DFT results

rev-vdW-DF2 predicts that Ba5(BO3)3F (space group Pnma) has a unit-cell volume of 1156 Å³ and a number of formula units Z of 4. CHGNet 0.3.0 (machine-learned potential) predicts that CaIrO3 (space group P6322) has a cell volume (Z = 2) of 139.8 Å³. PET-OMat-S (machine-learned potential) gives rock-salt germanium carbide a unit cell volume (8 atoms) of 84.07 Å³ and a volume per atom of 10.51 Å³. r2SCAN meta-GGA gives Ba6AgAu3 (space group P21/m) a cell volume of 848.2 Å³ and a number of formula units Z of 2. r2SCAN meta-GGA gives YNi2Sn3 (space group I4/mmm, #139) a volume of the unit cell of 493.0 Å³ and a number of atoms in the cell of 24. PET-MAD-S 1.6 (machine-learned potential) gives AgCu6In (space group P-6m2, #187) a unit cell volume of 107.2 Å³ and a number of atoms in the cell of 8. DFT (PBE) predicts that ordered In0.5Al0.5Sb (space group R3m, #160) has a conventional cell volume (hexagonal axes) of 397.1 Å³, a number of atoms in the cell of 12 and a volume per atom of 33.09 Å³. MACE-MPA-0 (machine-learned potential) predicts that InAl2F9 (space group P4/mmm, #123) has a unit-cell volume of 174.6 Å³, a number of formula units Z of 1 and a volume per atom of 14.55 Å³. SevenNet-l3i5 (machine-learned potential) predicts that CdZn3SnO6 (space group R3m, #160) has a volume of the unit cell (hexagonal axes) of 435.8 Å³ and a number of atoms in the cell of 33. DFT (PBE) predicts that Mn8PdSi2Sb4 (space group I-42m) has a volume of the unit cell of 461.7 Å³ and a number of atoms in the cell of 30. PET-OMat-S (machine-learned potential) gives TiCrIrZn (space group F-43m, #216) a conventional cell volume (16 atoms) of 229.6 Å³. r2SCAN meta-GGA gives AuCu3-type ScIn3 (space group Pm-3m) a cell volume V of 90.60 Å³, a number of atoms in the cell of 4 and a volume per atom of 22.65 Å³. revPBE0 gives ordered Sn1.5Si1.5N4 (space group Cc, #9) a cell volume V (56 atoms) of 750.5 Å³. PET-MAD-S 1.6 (machine-learned potential) predicts that GeSiCSn (space group P3m1, #156) has a unit cell volume (4 atoms) of 73.79 Å³ and a volume per atom of 18.45 Å³. DFT-LDA predicts that Bi3SbSe3Te3 (space group Pm, #6) has a volume of the conventional unit cell (Z = 1) of 296.5 Å³. r2SCAN meta-GGA predicts that SnPbGe3Si3 (space group Pm, #6) has a volume of the conventional unit cell of 200.7 Å³ and a number of formula units Z of 1. DFT (PBEsol) predicts that EuIrGe2 (space group R-3m, #166) has a volume of the unit cell (hexagonal axes, 12 atoms) of 229.2 Å³. HSE06 hybrid DFT gives BaAg2ZrS4 (space group I222, #23) a unit-cell volume (Z = 2) of 410.2 Å³ and a volume per atom of 25.64 Å³. DFT (PBE) predicts that KFe2S6 (space group Fd-3m, #227) (remark: not the ground state) has a unit cell volume (Z = 8) of 1494 Å³. r2SCAN meta-GGA gives Hf3W4C7 (space group P63/mmc) a conventional cell volume of 310.0 Å³ and a number of formula units Z of 2. r2SCAN-L predicts that In3N2As (space group I-4m2) has a volume of the unit cell of 233.3 Å³ and a number of formula units Z of 2. r2SCAN meta-GGA gives ThMgAl (space group I4/mmm) a unit cell volume (12 atoms) of 303.6 Å³ and a volume per atom of 25.30 Å³. r2SCAN meta-GGA gives Sr2HIO6 (space group P1, #1) a cell volume of 132.2 Å³ and a number of atoms in the cell of 10. DFT (PBEsol) gives ZrCuGaSe3 (space group Cmcm, #63) a volume of the unit cell of 493.8 Å³, a number of formula units Z of 4 and a volume per atom of 20.57 Å³.